Simulation summary

Zr₄₁Be₂₃Ti₁₄Cu₁₂Ni₁₀ amorphous alloy
functional: r²SCAN
remark: a learned potential made the glass; not converged
thermopower at 300 K: 2.3 μV/K